First-principles data

## Rh3Ag in Pm-3m, no. 221
PET-OMAD-S (machine-learned potential) results
unit cell volume (4 atoms): 56.73 Å³

## Li2YAlO4 in I-42m
DFT (PBEsol) results
cell volume V: 162.1 Å³
number of formula units Z: 2